Task: estimate the r²SCAN+DMFT at 600 K with no U on the anions result for Ti6ON5 (C2/m, No. 12).
Answer: DMFT optical spectral weight below 0.5 eV relative to band theory 93 %, light transmittance τ_v (metal film, thickness 10 nm, DMFT) 55 %, solar-weighted absorptance of a smooth, flat surface from dynamical mean-field theory 27.2 %, absorption coefficient at a wavelength of 5000 nm from dynamical mean-field theory 49.3 per μm, reflectance at a wavelength of 5000 nm from dynamical mean-field theory 93 % and paramagnetic gap from the DMFT optics calculation 0.0 eV